Computed values

When Cu2FeGeS4 [I-42m, #121] (gap: HSE06, wavelength: 193, period: 100, width: 30, height: 150) is calculated with r2SCAN+U with the gap of HSE06, with independent particles, the thin-film refractive index (n) at λ = 193 nm is 2.47 and the optical constant k of the film at 193 nm is 1.37. When Ba2CaC6O6N6 [R-3] (gap: own, wavelength: 193, period: 100, width: 30, height: 150) is calculated with r2SCAN, with independent particles, the thin-film refractive index (n) at λ = 193 nm is 1.58 and the optical constant k of the film at 193 nm is 1.06.